First-principles data

Mn3ReN4 in P-43m
functional: r2SCAN
volume of the unit cell (Z = 1): 96.24 Å³

monoclinic C$_3$H$_3$ClN$_2$O$_3$ in P2$_1$/m
functional: r2SCAN+D3(BJ)
volume of the unit cell: 269.5 Å³
number of formula units Z: 2

rhombohedral CrMo$_3$N$_4$ in R$\bar{3}$m
functional: SevenNet-l3i5 (machine-learned potential)
volume of the unit cell (hexagonal axes): 240.7 Å³
number of atoms in the cell: 24
volume per atom: 10.03 Å³

hexagonal Zn$_4$Cu$_3$ in P6$_3$/m
functional: r2SCAN
volume of the unit cell (14 atoms): 177.2 Å³

α-Sb$_5$O$_7$I
functional: PBE+D3
volume of the unit cell: 979.2 Å³
number of formula units Z: 4

hexagonal AuTa$_4$C$_2$As in P$\bar{6}$m2
functional: LDA
volume of the unit cell (8 atoms): 111.7 Å³
volume per atom: 13.97 Å³

rhombohedral Bi$_2$Te$_3$ in R3m
functional: rVV10
volume of the unit cell (hexagonal axes, 15 atoms): 549.5 Å³

tetragonal UNa$_4$O$_5$ in I4/m
functional: N12
volume of the unit cell: 261.3 Å³
number of formula units Z: 2

monoclinic Hf$_2$Si$_2$SO$_7$ in Cm
functional: SCAN
volume of the unit cell (Z = 2): 290.8 Å³

tetragonal ZnTiSc$_2$C in P4/mmm
functional: r2SCAN
volume of the unit cell: 83.75 Å³
number of atoms in the cell: 5

orthorhombic FeNa$_6$O$_4$ in Cmc2$_1$
functional: r2SCAN+U
volume of the unit cell: 582.6 Å³
number of formula units Z: 4
volume per atom: 13.24 Å³

tetragonal Ti$_2$AgAs$_3$ in P$\bar{4}$m2
functional: r2SCAN
volume of the unit cell: 103.9 Å³
number of formula units Z: 1
volume per atom: 17.31 Å³

orthorhombic In$_4$PdCa in Cmcm
functional: PBEsol
volume of the unit cell: 549.7 Å³
number of atoms in the cell: 24

tetragonal Pb$_2$RbBr$_5$ in I4/mcm
functional: HSEsol
volume of the unit cell (Z = 4): 1024 Å³

orthorhombic ZnBa$_2$As$_2$ in Ibam
functional: WC
volume of the unit cell: 596.1 Å³
number of atoms in the cell: 20

CuAl2-type Ta2Ni in I4/mcm
functional: PBEsol
volume of the unit cell (12 atoms): 182.6 Å³

Z-phase CrNbN
functional: PBEsol
volume of the unit cell (6 atoms): 65.29 Å³
volume per atom: 10.88 Å³

cubic W$_2$Ni in Fm$\bar{3}$m
functional: PBEsol
volume of the unit cell (12 atoms): 186.5 Å³
volume per atom: 15.54 Å³

tetragonal Au$_4$Hf in I4/m
functional: PBEsol
volume of the unit cell (Z = 2): 173.9 Å³
volume per atom: 17.39 Å³

fluorite-type CoSi$_2$ in Fm$\bar{3}$m
functional: HSE06
volume of the unit cell (Z = 4): 148.1 Å³

SnGePb14 in P-4m2
functional: LDA
volume of the unit cell: 575.5 Å³
number of formula units Z: 1
volume per atom: 35.97 Å³

Ga2Al3P3As2 in Imm2
functional: mBEEF
volume of the unit cell: 427.2 Å³
number of formula units Z: 2
volume per atom: 21.36 Å³

θ-Al$_2$Cu
functional: r2SCAN
volume of the unit cell (12 atoms): 172.2 Å³
volume per atom: 14.35 Å³

rhombohedral NaSbSe$_2$ in R$\bar{3}$m
functional: r2SCAN
volume of the unit cell (hexagonal axes, 12 atoms): 309.0 Å³